Q: What does Meep, on r2SCAN give for monoclinic Ca$_3$Mg$_2$Al$_4$Si$_4$P$_2$ (#12)?
A: The wire grid polarizer contrast ratio at 365 nm is 48.5 dB and the transmission of the wire grid at 365 nm is 60 %.

Task: estimate the Meep, on r2SCAN result for monoclinic Ca$_2$Pt$_6$Si (#12).
Answer: wire grid polarizer contrast ratio at 365 nm 25.9 dB and transmission of the wire grid at 365 nm 66 %

Q: What does Meep, on r2SCAN give for rhombohedral Ta$_2$Ni$_4$Al (#166)?
A: The wire grid polarizer contrast ratio at 365 nm is 36.4 dB and the transmission of the wire grid at 365 nm is 64 %.

Q: What does Meep, on r2SCAN give for tetragonal BaNb$_5$O$_8$ (#83)?
A: The wire grid polarizer contrast ratio at 365 nm is 12.5 dB and the transmission of the wire grid at 365 nm is 70 %.

Q: What does Meep, on r2SCAN give for MnB4 (P42/nmc)?
A: The wire grid polarizer contrast ratio at 365 nm is 44.4 dB and the transmission of the wire grid at 365 nm is 50 %.

Task: estimate the Meep, on r2SCAN+U result for orthorhombic PdMoO$_4$ (#65) (gap: HSE06, wavelength: 365, period: 100, width: 30, height: 150).
Answer: wire grid polarizer contrast ratio at 365 nm 19.7 dB and transmission of the wire grid at 365 nm 67 %

Task: estimate the Meep, on r2SCAN+U with the gap of HSE06 result for monoclinic RhVO$_4$ (#9).
Answer: wire grid polarizer contrast ratio at 365 nm 25.6 dB and transmission of the wire grid at 365 nm 66 %

Task: estimate the Meep, on r2SCAN result for orthorhombic Ga$_4$BiSb$_3$ (#31).
Answer: wire grid polarizer contrast ratio at 365 nm 40.8 dB and transmission of the wire grid at 365 nm 64 %